First-principles data

formula & symmetry & theory & remark & result \\
\hline
KIBr$_{2}$ & R$\bar{3}$m & r²SCAN & doubtful: two programs disagree under PBEsol & lowest zone-centre optic mode frequency (negative when imaginary) 22.25 cm⁻¹ \\
Cr-Mn-Ir compound CrMn$_{2}$Ir & P4/mmm & r²SCAN & - & Cr 3d partial density of states at the Fermi level per eV per Cr atom 0.31; Mn 3d partial density of states at the Fermi level per eV per Mn atom 0.15; Ir 5d partial density of states at the Fermi level per eV per Ir atom 0.26 \\
Au4GaGe & P4/mmm & r²SCAN & - & L* value 89; CIELAB a* 3; color parameter b* 14; C*$_{ab}$ 14 \\
Ca-Pd-Au compound Ca$_{4}$Pd$_{3}$Au & Pmm2 & r²SCAN & - & L* value 79; CIELAB a* 1; color parameter b* 8; C*$_{ab}$ 8 \\
C$_{7}$H$_{7}$BO$_{3}$ & C2/c & r²SCAN+rVV10 & - & volume per atom 9.3 Å3/atom \\
LaMoGe3 & P63/mmc & r²SCAN & - & K$_{0}$ 117 GPa \\
In$_{3}$AsS$_{3}$ & Cm & HSE06 & - & formation energy from the elements -0.55 eV per atom \\
Sr$_{3}$Ge$_{2}$O$_{7}$ & I4/mmm & r²SCAN & - & volume per atom 12.1 Å3/atom \\
lanthanum indium silicide LaInSi & P6$_{3}$/mmc & PET-OMat-S (machine-learned potential) & - & lowest zone-centre optic mode frequency (negative when imaginary) -54.92 cm⁻¹ \\
Sc-Mg-Ga compound Sc$_{5}$MgGa$_{3}$ & P6$_{3}$/mcm & r²SCAN & - & average net Bader charge per Sc atom 1.28 e; average net Bader charge per Ga atom -2.51 e \\
Zr3Ru2Pd & P4/mmm & r²SCAN & - & position of the reflectivity dip 400 nm; reflectance at the dip 43 % \\
KPd2Se3 & R-3m & r²SCAN & - & K$_{0}$ 28 GPa \\
magnesium titanium sulfide MgTi$_{4}$S$_{8}$ & R$\bar{3}$m & r²SCAN & - & average Bader volume of Mg 5.3 Å3; average Bader volume of Ti 9.1 Å3; average Bader volume of S 25.5 Å3 \\
neodymium chromium boride NdCr$_{2}$B$_{6}$ & Immm & r²SCAN & 4f moments left out & logarithmic derivative of the magnetic moment with respect to volume 5.08; B 200 GPa \\
yttrium silver antimonide Y$_{6}$Ag$_{5}$Sb & Immm & r²SCAN & - & formation energy from the elements -0.45 eV per atom \\
YCr(BO3)2 & R-3 & r²SCAN+U & - & K$_{0}$ 177 GPa \\
non-crystalline Si$_{75}$N$_{25}$ (2.397 g/cc) & - & r²SCAN+rVV10 & a learned potential made the glass & elastic modulus 137.569 GPa; mean coordination number (MCN) 3.693; mean bond length 2.129 Å; E$_{form}$ -0.228 eV per atom; pressure -2.974 GPa \\
Ta-Mo-Pt compound Ta$_{4}$Mo$_{3}$Pt & Pmmm & SCAN+rVV10 & - & volume per atom 16.3 Å3/atom \\
MgPb$_{3}$S$_{2}$Se$_{2}$ & R3m & mTASK & - & calculated widest DOS gap near the Fermi level E$_{F}$ 1.406 eV; calculated energy separation between the highest filled and lowest empty states 1.406 eV \\
AuBO2 & C2/c & HSE06+D3 & - & calculated electronic band gap 3.10 eV \\
C4H16N2O8S2Zn & C2/m & r²SCAN+rVV10 & - & calculated lowest direct bandgap 5.54 eV \\
BaIn2ZrSe6 & P21/c & r²SCAN & - & volume per atom 28.4 Å3/atom \\
La5Au4Ga & P4/mmm & r²SCAN & - & K$_{0}$ 68 GPa \\
cubic C(100)/NaErS$_{2}$(10$\bar{1}$4) interface & - & r²SCAN+rVV10 with HSE06 band edges & 4f levels left out & valence band lineup (C measured from NaErS$_{2}$) 1.13 eV; conduction band lineup (C measured from NaErS$_{2}$) 3.30 eV \\